{"compound": "RbMgVI6", "space_group": "C2, No. 5", "method": "r2SCAN+U+rVV10", "magnetic moment [μB/formula unit]": 2.00}
{"compound": "AgHC2O2", "space_group": "P21/c", "method": "r2SCAN+rVV10", "magnetic moment [μB/formula unit]": 0.00}